Compound & Space group & Method & Remark & Result \\
\hline
magnesium niobium oxide Mg₃Nb₂O₈ & C2/c & r2SCAN & - & cell volume 573.6 Å³; number of atoms in the cell 52 \\
Mg₂PdCu₃ intermetallic & R3̄m & EAM (force field) & - & volume of the conventional unit cell (hexagonal axes, Z = 3) 282.8 Å³; volume per atom 15.71 Å³ \\
Mg2Cu3SbO6 & R-3c & r2SCAN & - & volume of the unit cell (hexagonal axes) 851.2 Å³; number of atoms in the cell 72 \\
LiAgZnGeTe4 & I-4 & HSE06 & - & unit cell volume 482.0 Å³; number of formula units Z 2 \\
manganese nickel silicide MnNiSi₄ & P4/mmm & MACE-MPA-0 (machine-learned potential) & - & unit-cell volume 78.12 Å³; number of atoms in the cell 6 \\
3R-niobium disulfide & - & LDA & - & cell volume V (hexagonal axes, 9 atoms) 162.6 Å³ \\
ZrRhPd & Cm & r2SCAN & - & volume of the conventional unit cell 197.6 Å³; number of atoms in the cell 12; volume per atom 16.47 Å³ \\
Heusler Zn₂AuCu & - & PBEsol & - & volume of the conventional unit cell 222.9 Å³; number of atoms in the cell 16 \\
calcium manganese arsenide CaMnAs & P4/nmm & r²SCAN+D3(BJ) & doubtful & volume of the unit cell (6 atoms) 122.6 Å³ \\
Ta2W2O11 & R-3m & r²SCAN+D4 & - & volume of the unit cell (hexagonal axes, 45 atoms) 698.9 Å³ \\
Na4SrCO & P-6m2 & MACE-MPA-0 (machine-learned potential) & - & unit cell volume (Z = 1) 153.9 Å³; volume per atom 21.99 Å³ \\
NaAsS₂ & P2₁/c & HSE06+D3 & - & unit cell volume 341.0 Å³; number of formula units Z 4 \\